{"formula": "Na2Sc2ZrS6", "sg": "C2/m", "xc": "r²SCAN", "energy separation between the two highest valence bands [eV]": 0.00}
{"formula": "elpasolite Rb2KBiF6", "xc": "r²SCAN", "energy separation between the two highest valence bands [eV]": 2.18}
{"formula": "RbNaTiBr6", "sg": "P312", "xc": "r²SCAN+rVV10", "energy separation between the two highest valence bands [eV]": 0.00}
{"formula": "Hf3SiO8", "sg": "P-43m", "xc": "r²SCAN", "energy separation between the two highest valence bands [eV]": 0.00}
{"formula": "C11H21AuCl4N2", "sg": "Cmc21", "xc": "r²SCAN+rVV10", "energy separation between the two highest valence bands [eV]": 0.00}
{"formula": "Sc2GaF9", "sg": "P-3m1", "xc": "r²SCAN", "energy separation between the two highest valence bands [eV]": 0.00}
{"formula": "C6H14ClNO", "sg": "P21", "xc": "r²SCAN+rVV10", "energy separation between the two highest valence bands [eV]": 0.03}
{"formula": "Pr2H4S", "sg": "R-3m", "xc": "r²SCAN", "energy separation between the two highest valence bands [eV]": 1.56}
{"formula": "beryllium monosulfide", "sg": "P-3m1", "xc": "r²SCAN+rVV10", "energy separation between the two highest valence bands [eV]": 0.11}
{"formula": "CsPaUO6", "sg": "Imma", "xc": "r²SCAN", "energy separation between the two highest valence bands [eV]": 0.00}
{"formula": "C24H30N2O6", "sg": "P1", "xc": "r²SCAN+rVV10", "energy separation between the two highest valence bands [eV]": 0.20}
{"formula": "ScGaTe3", "sg": "Pnma", "xc": "r²SCAN+rVV10", "energy separation between the two highest valence bands [eV]": 0.00}
{"formula": "BaNbO2N", "sg": "P4/mmm", "xc": "r²SCAN", "energy separation between the two highest valence bands [eV]": 0.36}
{"formula": "K2Ca2SbP", "sg": "P4mm", "xc": "r²SCAN+rVV10", "energy separation between the two highest valence bands [eV]": 0.00}
{"formula": "Rb3K3SrI8", "sg": "R-3m", "xc": "r²SCAN+rVV10", "energy separation between the two highest valence bands [eV]": 0.00}
{"formula": "Ca2Bi2O2S3", "sg": "C2/m", "xc": "r²SCAN", "energy separation between the two highest valence bands [eV]": 1.07}